Computed values

| Crystal | Space group | Theory | Atomic volume [Å^3/atom] |
|---|---|---|---|
| SbO2F | C2/c | r²SCAN+rVV10 | 12.3 |